Calculated properties

With r2SCAN+rVV10, we obtain for Ga0.3Ge0.1Te0.44Se0.16 glass (remark: a learned potential made the glass; this method failed its lab check; its conductivities tend to be low) a κ at room temperature in the Allen-Feldman model of 0.163 W m⁻¹ K⁻¹ and a thermal diffusivity at room temperature of 0.127 mm²/s.

With r2SCAN+rVV10, we obtain for Ge0.27Si0.42Te0.31 glass (remark: a learned potential made the glass; this method failed its lab check; its conductivities tend to be low) a κ at room temperature in the Allen-Feldman model of 0.188 W m⁻¹ K⁻¹ and a thermal diffusivity at room temperature of 0.136 mm²/s.

With r2SCAN+rVV10, we obtain for Al0.52Si0.48O1.74 glass (remark: a learned potential made the glass; this method failed its lab check; its conductivities tend to be low) a κ at room temperature in the Allen-Feldman model of 1.05 W m⁻¹ K⁻¹ and a thermal diffusivity at room temperature of 0.522 mm²/s.

With r2SCAN+rVV10, we obtain for Sc0.5Y0.5O1.5 glass (remark: a learned potential made the glass; this method failed its lab check; its conductivities tend to be low) a κ at room temperature in the Allen-Feldman model of 1.03 W m⁻¹ K⁻¹ and a thermal diffusivity at room temperature of 0.424 mm²/s.

With r2SCAN+rVV10, we obtain for Si–N glass (54 at.% Si and 46 at.% N, mass density 2.782 g cm⁻³) (remark: a learned potential made the glass; this method failed its lab check; its conductivities tend to be low) a κ at room temperature in the Allen-Feldman model of 1.15 W m⁻¹ K⁻¹ and a thermal diffusivity at room temperature of 0.585 mm²/s.

With r2SCAN+rVV10, we obtain for Zr0.61Sr0.39O1.61 glass (remark: a learned potential made the glass; this method failed its lab check; its conductivities tend to be low) a κ at room temperature in the Allen-Feldman model of 0.789 W m⁻¹ K⁻¹ and a thermal diffusivity at room temperature of 0.355 mm²/s.

Calculations on Si0.24C0.52N0.14O0.1 glass (mass density 2.413 g cm⁻³) with r2SCAN+rVV10 (remark: a learned potential made the glass; this method failed its lab check; its conductivities tend to be low) yield a κ at room temperature in the Allen-Feldman model of 1.15 W m⁻¹ K⁻¹ and a thermal diffusivity at room temperature of 0.630 mm²/s.

With r2SCAN+rVV10, we obtain for Al0.95Hf0.05O1.525 glass (remark: a learned potential made the glass; this method failed its lab check; its conductivities tend to be low) a κ at room temperature in the Allen-Feldman model of 1.46 W m⁻¹ K⁻¹ and a thermal diffusivity at room temperature of 0.583 mm²/s.

Calculations on Ge0.3Si0.28Se0.42 glass with r2SCAN+rVV10 (remark: a learned potential made the glass; this method failed its lab check; its conductivities tend to be low) yield a κ at room temperature in the Allen-Feldman model of 0.223 W m⁻¹ K⁻¹ and a thermal diffusivity at room temperature of 0.153 mm²/s.

Calculations on amorphous Y81Al19 oxide with r2SCAN+rVV10 (remark: a learned potential made the glass; this method failed its lab check; its conductivities tend to be low) yield a κ at room temperature in the Allen-Feldman model of 0.904 W m⁻¹ K⁻¹ and a thermal diffusivity at room temperature of 0.389 mm²/s.

Calculations on amorphous Al50Ta50 oxide with r2SCAN+rVV10 (remark: a learned potential made the glass; this method failed its lab check; its conductivities tend to be low) yield a κ at room temperature in the Allen-Feldman model of 0.757 W m⁻¹ K⁻¹ and a thermal diffusivity at room temperature of 0.334 mm²/s.

With r2SCAN+rVV10, we obtain for Si0.66Al0.14Ti0.12B0.08O1.89 glass (remark: a learned potential made the glass; this method failed its lab check; its conductivities tend to be low) a κ at room temperature in the Allen-Feldman model of 0.885 W m⁻¹ K⁻¹ and a thermal diffusivity at room temperature of 0.484 mm²/s.